Simulation summary

| Crystal | Space group | Method | Result |
|---|---|---|---|
| RuCoGa2 | Fm-3m | DFT-LDA | conventional cell volume 194.2 Å³; number of formula units Z 4 |
| monoclinic GaNbTaC | Pm | DFT (PBEsol) | volume of the conventional unit cell 112.4 Å³; number of atoms in the cell 8; volume per atom 14.05 Å³ |
| rhombohedral Cs3PS3 | R3m | r2SCAN meta-GGA | unit cell volume (hexagonal axes) 721.7 Å³; number of formula units Z 3 |
| tetragonal PbF4 | I4/mmm | r2SCAN meta-GGA | volume of the conventional unit cell 146.8 Å³; number of atoms in the cell 10 |
| K3CoNi2F9 | C2/m | PBE+U | unit cell volume 409.5 Å³; number of atoms in the cell 30; volume per atom 13.65 Å³ |
| MgGeO3 | C2221 | r2SCAN meta-GGA | cell volume V (20 atoms) 278.6 Å³ |
| rhombohedral BiN9 | R-3 | r²SCAN+rVV10 | volume of the unit cell (hexagonal axes, 60 atoms) 816.0 Å³ |
| orthorhombic Al3InSb4 | Amm2 | DFT-LDA | cell volume V 474.1 Å³; number of formula units Z 2 |
| CsCl-type AlCo | - | PET-OMat-S (machine-learned potential) | unit-cell volume 23.18 Å³; number of atoms in the cell 2 |
| Ti2Al7 | Fmmm | DFT (PBEsol) | volume of the unit cell (36 atoms) 570.6 Å³ |
| orthorhombic NaRbO2 | Pmmn | MACE-MPA-0 (machine-learned potential) | unit cell volume (24 atoms) 440.9 Å³ |
| orthorhombic Sn2LiK4N3 | P2_12_12_1 | r2SCAN meta-GGA | unit-cell volume 2206 Å³; number of formula units Z 8; volume per atom 27.58 Å³ |
| LiYRuH6 | F-43m | r2SCAN meta-GGA | conventional cell volume 320.4 Å³; number of formula units Z 4 |
| beta-AlGaO3 | - | SevenNet-l3i5 (machine-learned potential) | unit cell volume 203.6 Å³; number of atoms in the cell 20; volume per atom 10.18 Å³ |
| monoclinic Zn2PdLaCa | C2 | PET-OMAD-S (machine-learned potential) | unit cell volume (10 atoms) 217.7 Å³; volume per atom 21.77 Å³ |
| InRhVO6 | Cmcm | r2SCAN meta-GGA | volume of the unit cell 835.9 Å³; number of atoms in the cell 72 |